Calculated properties

rhombohedral CuLaSe2 [R-3m] / LDA / volume of the unit cell (hexagonal axes, 12 atoms) 379.3 Å³
L12-ordered PtFe3 / SevenNet-0 (machine-learned potential) / volume of the unit cell 52.31 Å³ / number of atoms in the cell 4